Computed values

r2SCAN+U gives trigonal KCrW2O8 (space group No. 164) a magnitude of the Cr spin magnetic moment with spin-orbit coupling of 2.38 μB.
PBEsol gives hexagonal-diamond Ge (shear strain of +3% between the [0001] and [11-20] directions) a lowest zone-center optical phonon frequency (negative if imaginary) of 50.10 cm^-1.
r2SCAN predicts that trigonal K2Tl4O7 (space group No. 162) has a convex hull distance ΔE_hull of 64 meV per atom, a cohesion energy of 3.27 eV per atom, a volumetric mass density of 7.67 g/cm^3 and a formation energy with SOC of -0.941 eV per atom.
r2SCAN+rVV10 predicts that monoclinic C5H9Cl2N3 (space group No. 14) has an average atomic basin volume of carbon from Bader analysis of 9.9 Å³, an average atomic basin volume of hydrogen from Bader analysis of 4.1 Å³, an average atomic basin volume of nitrogen from Bader analysis of 12.3 Å³ and an average atomic basin volume of chlorine from Bader analysis of 34.3 Å³.
r2SCAN+rVV10 predicts that hexagonal Ta6O13(TeO3)2 (space group No. 176) has a convex hull distance ΔE_hull of 0.0 meV per atom, a cohesion energy of 6.74 eV per atom, a volumetric mass density of 7.90 g/cm^3 and a formation energy with SOC of -2.685 eV per atom.
r2SCAN with hybrid band edges gives the interface between amorphous LaO1.29N0.14 and InGaAs2 (remark: a learned potential made the glass; this method failed its lab check) a conduction band discontinuity ΔEc (positive if higher in the insulator) of 2.419 eV and a valence band discontinuity ΔEv (positive if higher in the semiconductor) of 0.979 eV.
r2SCAN gives orthorhombic MgAuO2 (space group No. 65) an elastic constant C44 of 79.2 GPa, an elastic constant C55 of 21.0 GPa and an elastic constant C66 of 36.7 GPa.
r2SCAN gives Heusler Fe2TiSn (100) (space group No. 225) (terminated by a half layer of Fe, with TiSn beneath) an on-site magnetic moment μ of the outermost Fe atoms of 2.92 μB.
HSE06 predicts that Na2TlAsBr6 (space group R3) has a calculated band gap of 2.91 eV.
BEEF-vdW gives HgI (space group I4/mmm) (at 1 GPa) an orientationally averaged effective hole mass (harmonic average) of 0.665 mₑ.
PBEsol+DMFT gives monoclinic SrCu3S3O (space group No. 6) a largest persistent d-electron local moment in the paramagnet of 0.011 μB, a largest equal-time local magnetic moment of any d shell of 0.360 μB and an effective mass enhancement of 1.002.
PBEsol predicts that Zr2CoSi2 (space group Immm) (on the lattice of Zr2PdSi2) has a lowest zone-center optical phonon frequency (negative if imaginary) of 149.4 cm^-1.
r2SCAN gives Hf2TiNi2Pd2As4 (space group Pm) (at 300 K) a cubic anharmonicity of the forces at classical thermal amplitudes as a percentage of the harmonic term of 18, a 100 × τ_4ph⁻¹/τ_total⁻¹ for heat-carrying modes of 3 and a tunnelling contribution as a percentage of thermal conductivity of 3.
r2SCAN+rVV10 predicts that tetragonal Zn3GeAs2Se2 (space group No. 115) has an enthalpy of formation of -0.50 eV per atom.
r2SCAN predicts that trigonal Nb6C5 (space group No. 151) has a modulus of rigidity of 170 GPa, an elastic modulus of 415 GPa, a Poisson's coefficient ν of 0.22, a volumetric mass density of 7.62 g/cm^3, a K of 249 GPa and a universal anisotropy factor AU of 0.11.
r2SCAN+U+rVV10 gives NiV2F12 (space group P-1) an effective hole mass 6° away from the [1−10] direction of 6.1 mₑ and a hole effective mass along [110] of 21 mₑ.
r2SCAN predicts that tetragonal Ba4SnP (space group No. 123) has an enthalpy of formation of -0.87 eV per atom.
r2SCAN gives orthorhombic CaLaMg4Pt2 (space group No. 38) a width of the hyperbolic frequency range of 0.00 eV and an average interband contribution to Im(ε) in the 800–2500 nm range of 41.
r2SCAN gives rhombohedral Sr2YSbO6 (space group No. 148) an average partial charge on strontium by Bader partitioning of 1.63 e, an average partial charge on yttrium by Bader partitioning of 2.22 e, an average partial charge on antimony by Bader partitioning of 3.06 e and an average partial charge on oxygen by Bader partitioning of -1.42 e.
r2SCAN+D4 predicts that trigonal TeSe2 (space group No. 164) has a volume of 27.7 Å³ per atom.
HSE06 predicts that tetragonal UO3 (space group No. 127) has a calculated band gap of 3.71 eV. In experiments on UO3 (phase not stated), the band gap is 2.3 eV.
HSE06 + SOC predicts that n-type carriers in monoclinic LiYW2O8 (space group No. 13) (remark: The electrons are so heavy that they may hop rather than move in bands, which the calculation assumes) has a maximum S²σ/τ at 300 K of 8.4 ×10¹⁰ W/(m K² s), a maximum S²σ/τ at 600 K of 14 ×10¹⁰ W/(m K² s) and a maximum S²σ/τ at 900 K of 14 ×10¹⁰ W/(m K² s).
PBEsol gives orthorhombic Ba4Pt2ZnCuSb4 (space group No. 44) ([001] axis strained uniaxially by -1%) a lowest zone-center optical phonon frequency (negative if imaginary) of 44.64 cm^-1.
r2SCAN predicts that orthorhombic Fe5Al6 (space group No. 71) has a modulus of rigidity of 79 GPa and an elastic modulus of 198 GPa.
PBEsol predicts that Zr2Pd3Ag (space group P4mm) has a lowest zone-center optical phonon frequency (negative if imaginary) of 89.09 cm^-1, a phonon-limited in-plane resistivity ρab at 300 K of 8.586 μΩ-cm, a c-axis resistivity due to electron-phonon scattering at 300 K of 13.44 μΩ-cm, a total EPC strength λ of 0.139 and an electron mean free path at 300 K of 20.33 nm.
r2SCAN predicts that tetragonal Ca2MgIr3Si4 (space group No. 115) has a volume of 17.4 Å³ per atom.
r2SCAN gives orthorhombic Ta6NbW (space group No. 65) an elastic constant C11 of 292 GPa, an elastic constant C12 of 167 GPa, an elastic constant C13 of 168 GPa, an elastic constant C22 of 298 GPa, an elastic constant C23 of 168 GPa and an elastic constant C33 of 296 GPa.
r2SCAN gives cubic Cu3TiSe4 (space group No. 215) an average partial charge on copper by Bader partitioning of 0.39 e, an average partial charge on titanium by Bader partitioning of 1.58 e and an average partial charge on selenium by Bader partitioning of -0.69 e.
HSE06 gives the complex formed by C at the Al position and C at the Al position in α-Al2O3 (remark: shallow levels aren't counted) a max. stable charge state of 4 e.
r2SCAN+U gives trigonal CoPtSbO6 (space group No. 163) a DOS at the Fermi level (SOC included) of 0.44 per eV per atom.
r2SCAN predicts that orthorhombic ordered Ta0.5Nb0.5Ni3 (space group No. 65) has a volumetric mass density of 10.79 g/cm^3, a ⟨dNN⟩ of 2.544 angstrom, an average distance d_avg from Ta to the 12 nearest atoms of 2.573 angstrom and an average distance d_avg from Nb to the 12 nearest atoms of 2.574 angstrom.
r2SCAN predicts that monoclinic Mn3FeAs4 (space group No. 10) has a plasma frequency of 4.68 eV, a √⟨v_F²⟩ of 5.75 ×10⁵ m/s, a figure of merit ρ0λ of 15.4 ×10⁻¹⁶ Ω m², a lowest free-carrier plasma energy of 4.62 eV, a maximum plasma energy ħω_p of 4.74 eV and a ρ0λ along the best axis of 14.6 ×10⁻¹⁶ Ω m².